First-principles data

We ran r2SCAN on PrZn3P3 (space group P63/mmc) and found that its formation energy is -0.7 eV per atom.
We ran r2SCAN on CrIrSi2 (space group P21) and found that its formation energy is -0.4 eV per atom.
We ran r²SCAN+rVV10 on La6SCl8 (space group R-3) and found that its formation energy is -2.3 eV per atom.
When Ga3In5N8 (space group Cm) is calculated with LDA (remark: doubtful: it includes the strain energy of another functional's geometry), the formation energy is -0.5 eV per atom.